tetragonal Al3Fe4 (I4/mmm) / r²SCAN / Fe 3d projected DOS at the Fermi level (states/eV per Fe atom): 0.38 / Al 3p projected DOS at the Fermi level (states/eV per Al atom): 0.15
tetragonal Hf3Ru2Tc (P4/mmm) / r²SCAN / Hf 5d projected DOS at the Fermi level (states/eV per Hf atom): 0.21 / Tc 4d projected DOS at the Fermi level (states/eV per Tc atom): 0.48 / Ru 4d projected DOS at the Fermi level (states/eV per Ru atom): 0.20